Crystal  Symmetry  Functional  Volume of the conventional unit cell [Å³]  Number of formula units Z  Volume per atom [Å³]
La$_2$O$_2$Te (lanthanum oxytelluride)  #139  revTPSS  221.7  2  22.17